Within r2SCAN+U, Ba$_2$CuTaO$_6$ in Fm$\bar{3}$m is found to have a cell volume (40 atoms) of 525.2 Å³.

Within LAK, sylvanite AgAuTe$_4$ is found to have a unit cell volume of 395.2 Å³ and a number of atoms in the cell of 12.

Within r²SCAN, BaAs$_3$ in C2/m is found to have a unit cell volume of 448.7 Å³, a number of atoms in the cell of 16 and a volume per atom of 28.04 Å³.

VZr$_4$Ti$_3$Si$_8$ in Pm was studied in MACE-MPA-0 (machine-learned potential), where its conventional cell volume (Z = 1) equals 257.9 Å³ and its volume per atom equals 16.12 Å³.

Within r²SCAN, SrAuIn in P$\bar{6}$m2 is found to have a volume of the conventional unit cell of 82.98 Å³ and a number of formula units Z of 1.

AlTa in P3m1 was studied in EAM (force field), where its volume of the unit cell (6 atoms) equals 105.3 Å³.

Within SevenNet-l3i5 (machine-learned potential), TiYAl$_2$O$_6$ in P$\bar{3}$m1 is found to have a unit cell volume of 110.4 Å³ and a number of formula units Z of 1.

Within r2SCAN+rVV10, Cs6BrF5 in C2/m is found to have a volume of the conventional unit cell (Z = 2) of 709.0 Å³.

Within PET-OMAD-S (machine-learned potential), FeSi-type RuGe is found to have a volume of the conventional unit cell (8 atoms) of 112.4 Å³.

HfSnS$_2$Se$_2$ in P$\bar{1}$ was studied in rVV10, where its unit cell volume equals 150.8 Å³ and its number of atoms in the cell equals 6.

Ag$_2$ZnSiO$_4$ in Pc was studied in HSE06, where its unit cell volume equals 211.0 Å³ and its number of atoms in the cell equals 16.

In$_3$ZrSe$_6$ in P2$_1$/m was studied in r2SCAN+rVV10, where its unit cell volume (Z = 2) equals 526.4 Å³.

Within BEEF-vdW, Ni3Ti-type HfPd$_3$ is found to have a conventional cell volume of 262.7 Å³ and a number of formula units Z of 4.

Within LDA, germanium monophosphide in P$\bar{3}$m1 is found to have a unit cell volume (Z = 2) of 75.32 Å³ and a volume per atom of 18.83 Å³.

Within r²SCAN, ZrCu$_4$Si$_2$ in P4$_2$/mnm is found to have a conventional cell volume of 187.6 Å³, a number of formula units Z of 2 and a volume per atom of 13.40 Å³.

Sc2AuIn in P4/mmm was studied in PET-MAD-S 1.6 (machine-learned potential), where its volume of the unit cell (Z = 1) equals 83.76 Å³ and its volume per atom equals 20.94 Å³.

Fe$_5$Pt in Cmmm was studied in r²SCAN, where its unit cell volume equals 150.5 Å³ and its number of atoms in the cell equals 12.

WZrSe$_4$ in P$\bar{6}$m2 was studied in GFN1-xTB (tight binding), where its cell volume V equals 127.7 Å³ and its number of atoms in the cell equals 6.

zinc monoselenide in R3m was studied in LDA, where its conventional cell volume (hexagonal axes, Z = 18) equals 800.2 Å³ and its volume per atom equals 22.23 Å³.

gamma''-iron mononitride was studied in vdW-DF3-opt2, where its unit cell volume equals 74.10 Å³, its number of formula units Z equals 4 and its volume per atom equals 9.263 Å³.

Within HSE06, La4O4Se3 in Amm2 is found to have a unit-cell volume of 462.9 Å³ and a number of atoms in the cell of 22.

GeSc$_2$Se$_2$Te$_2$ in R3m was studied in rVV10, where its unit cell volume (hexagonal axes, 21 atoms) equals 574.7 Å³.

CrMoO$_4$ in C2/c was studied in r2SCAN+U, where its cell volume equals 288.5 Å³ and its number of formula units Z equals 4.

CaPdZnGe in R3m was studied in rVV10, where its volume of the conventional unit cell (hexagonal axes, Z = 3) equals 254.9 Å³.

Within PBEsol, Ta$_6$CuSn in Pm$\bar{3}$ is found to have a volume of the unit cell (Z = 1) of 138.3 Å³.

TiBrCl in Pmn2$_1$ was studied in r2SCAN+U+rVV10, where its conventional cell volume (Z = 4) equals 306.6 Å³.

BN in F-43m was studied in PBE, where its conventional cell volume equals 47.58 Å³ and its number of formula units Z equals 4.

LiYO2 in R-3m was studied in HSE06, where its unit cell volume (hexagonal axes) equals 145.8 Å³, its number of formula units Z equals 3 and its volume per atom equals 12.15 Å³.

Within r²SCAN, Sc$_2$SiSe in Cmcm is found to have a unit cell volume (16 atoms) of 306.8 Å³.

CsCl-type CsBr in Pm-3m was studied in r2SCAN+rVV10, where its cell volume (Z = 1) equals 77.34 Å³ and its volume per atom equals 38.67 Å³.

Within SevenNet-l3i5 (machine-learned potential), orthorhombic lanthanum indium oxide in Pnma is found to have a unit cell volume (20 atoms) of 289.4 Å³.

rock salt indium monoarsenide was studied in PBE+D3(BJ), where its cell volume (Z = 4) equals 183.4 Å³.